{"formula": "hexagonal V4SnC2Se", "sg": "P-6m2", "xc": "r²SCAN", "fractional change in magnetic moment per fractional change in volume": 8.58, "bulk modulus (K) [GPa]": 151}
{"formula": "antifluorite distrontium silicide", "xc": "r2SCAN shifted to the HSE06 gap", "direct-transition absorption coefficient α(589 nm) [per μm]": 12, "ideal solar conversion efficiency of a 0.5 micron thick PV cell without phonon-assisted absorption [%]": 24.9}
{"formula": "orthorhombic Gd2YMg3AgAu2", "sg": "Amm2", "xc": "r²SCAN", "Gd-5d N(EF) per eV per Gd atom": 1.12, "Gd-4f N(EF) per eV per Gd atom": 0.059, "Y-4d N(EF) per eV per Y atom": 1.20, "Ag-4d N(EF) per eV per Ag atom": 0.035, "Au-5d N(EF) per eV per Au atom": 0.063}
{"formula": "orthorhombic LaY15Pt16P16", "sg": "Fmm2", "xc": "r²SCAN", "calculated Eg [eV]": 0.00}
{"formula": "rhombohedral Zr2ZnGa3", "sg": "R-3m", "xc": "r²SCAN", "volume [A^3/atom]": 16.8}
{"formula": "Hf0.5Sc0.5O1.07N0.46/GaN heterojunction", "xc": "r2SCAN with hybrid band edges", "remark": "a learned potential made the glass; this method failed a lab check: barrier for electrons", "conduction-band offset ΔEc (Hf0.5Sc0.5O1.07N0.46 minus GaN) [eV]": 1.235}
{"formula": "PtTe2F", "sg": "C2/m", "case": "at 300 K", "xc": "r2SCAN+rVV10", "κ-weighted median phonon group velocity for transport along the most conductive direction [km/s]": 1.9, "median lifetime of heat-carrying phonons along the direction of highest thermal conductivity [ps]": 12}
{"formula": "monoclinic MgAu2HfS4", "sg": "C2/c", "xc": "HSEsol", "calculated Eg (direct) [eV]": 2.44, "calculated electronic band gap Eg with SOC included [eV]": 1.82, "volumetric mass density [g/cc]": 6.86, "energy relative to the most stable decomposition products [meV/atom]": 59}
{"formula": "monoclinic Na2Li2MgZnTe4", "sg": "Cm", "case": "uniaxial strain ε = +3.6% along [010]", "xc": "PET-OMAD-S (machine-learned potential)", "volume [A^3/atom]": 26.9}
{"formula": "WMoGeSi3", "sg": "P4mm", "case": "Ga substituting for Si (next to 4 Ge, 1 Mo, 1 Si and 4 W), 1 in 12", "xc": "GGA-PBEsol", "energy of substitution [eV]": 0.52}
{"formula": "tetragonal RhNbO4", "sg": "I41md", "xc": "r²SCAN", "volume [A^3/atom]": 11.2}
{"formula": "monoclinic Li2TbSbS4", "sg": "P2/m", "xc": "r2SCAN shifted to the HSE06 gap", "n (λ = 589 nm, E nearly ⊥ bc)": 2.92, "refractive index at 589 nm for light polarized along b": 3.19, "refractive index at 7° from [001] at a wavelength of 589 nm": 3.21}